Ag2SeO3 (space group P21/c), Cd on Ag's site, site 4e at 0.23 0.08 0.13 by r²SCAN with HSE06 band edges => transition level above valence band (+1/-1) 2.80 eV
KBi4F13 (space group I-4), S on F's site, site 8g at 0.12 0.77 0.28 by r²SCAN with HSE06 band edges (remark: further charges may be stable) => transition level above valence band (+3/-1) 2.72 eV, transition level below conduction band (+3/-1) 3.88 eV
Mg2SnSiP4 (space group I-4), Mg vacancy, site 2c at 0 0.5 0.25 by r²SCAN with HSE06 band edges (remark: further charges may be stable) => transition level above valence band (+4/+3) 0.02 eV, transition level below conduction band (+4/+3) 2.32 eV, transition level above valence band (+3/+2) 0.09 eV, transition level below conduction band (+3/+2) 2.25 eV, transition level above valence band (+2/-1) 0.81 eV, transition level below conduction band (+2/-1) 1.53 eV
monoclinic Cu$_{3}$PSe$_{3}$S (space group Cm), Mg dopant on a Cu site ($\mathrm{Mg_{Cu}}$), 2a (0, 0, 0) by HSE06 hybrid DFT (remark: further charges may be stable) => transition level above valence band (+1/0) 1.09 eV, transition level below conduction band (+1/0) 0.03 eV
tetragonal Ba$_{3}$ZnON$_{2}$ (space group P4/mmm), C dopant on a N site ($\mathrm{C_{N}}$) by r²SCAN with HSE06 band edges => transition level above valence band (+1/0) 0.57 eV, transition level below conduction band (+1/0) 0.73 eV, transition level above valence band (0/-1) 0.82 eV, transition level below conduction band (0/-1) 0.47 eV
monoclinic gallium oxide, complex formed by an Al dopant on a Ga site and a S dopant on an O site ($\mathrm{Al_{Ga}}$–$\mathrm{S_{O}}$) by HSE06 hybrid DFT (remark: the host may rearrange around Al_Ga–S_O(+4)) => transition level above valence band (+4/+2) 1.24 eV, transition level below conduction band (+4/+2) 2.94 eV
orthorhombic CuNiSbS$_{3}$ (space group P2$_{1}$2$_{1}$2$_{1}$), Te dopant on a Sb site ($\mathrm{Te_{Sb}}$) by r²SCAN with HSE06 band edges => transition level above valence band (+1/0) 1.23 eV, transition level below conduction band (+1/0) 0.19 eV
monoclinic lithium hafnate (Li$_{2}$HfO$_{3}$) (space group C2/c), F dopant on an O site ($\mathrm{F_{O}}$), Wyckoff site 8f, x = 0.23, y = 0.42, z = 0.51 by r²SCAN with HSE06 band edges (remark: further charges may be stable) => transition level above valence band (+1/0) 5.34 eV, transition level below conduction band (+1/0) 0.68 eV
orthorhombic strontium thioaluminate (SrAl$_{2}$S$_{4}$) (space group Fddd), Sr monovacancy ($\mathrm{V_{Sr}}$), site multiplicity 8, Wyckoff letter b, coordinates 0.12, 0.12, 0.62 by r²SCAN with HSE06 band edges (remark: further charges may be stable) => transition level above valence band (-1/-2) 1.39 eV, transition level below conduction band (-1/-2) 3.43 eV
hexagonal La2O3 (space group P-3m1), Sr on La's site next to a vacancy of La by PBE0 (remark: the host may rearrange around Sr_La–v_La(-2)) => transition level above valence band (-2/-4) 2.19 eV
α-alumina (space group R$\bar{3}$c), complex formed by a N dopant on an O site and a N dopant on an O site ($\mathrm{N_{O}}$–$\mathrm{N_{O}}$) by PBE0 (remark: N_O–N_O(+4) may not be converged; the host may rearrange around N_O–N_O(+3); the host may rearrange around N_O–N_O(+4)) => transition level above valence band (+4/+3) 1.01 eV
xenotime yttrium phosphate, O monovacancy ($\mathrm{V_{O}}$) by DD-RSH-CAM (remark: further charges may be stable) => transition level above valence band (+2/0) 4.54 eV, transition level below conduction band (+2/0) 5.50 eV, transition level above valence band (0/-1) 8.47 eV, transition level below conduction band (0/-1) 1.57 eV
gallium arsenide (GaAs), complex formed by an O dopant on an As site and an O dopant on an As site ($\mathrm{O_{As}}$–$\mathrm{O_{As}}$) by r2SCAN meta-GGA (remark: the host may rearrange around O_As–O_As(0)) => transition level above valence band (+2/0) 0.04 eV
monoclinic Bi$_{3}$In$_{5}$S$_{12}$ (space group C2/m), In-on-Bi antisite ($\mathrm{In_{Bi}}$), 4i site at (0.45, 0, 0.29) by r²SCAN with HSE06 band edges (remark: further charges may be stable) => transition level above valence band (0/-2) 1.72 eV, transition level below conduction band (0/-2) 0.38 eV
Li2Ba2SbAs (space group P-6m2), K on Ba's site by r²SCAN+rVV10 with HSE06 band edges => transition level above valence band (0/-1) 0.01 eV, transition level below conduction band (0/-1) 1.33 eV
LiZn(CO3)(OH) (space group Pmn21), interstitial Zn by r²SCAN with HSE06 band edges (remark: further charges may be stable) => transition level above valence band (+2/0) 3.55 eV, transition level below conduction band (+2/0) 2.37 eV, transition level above valence band (0/-2) 5.11 eV, transition level below conduction band (0/-2) 0.81 eV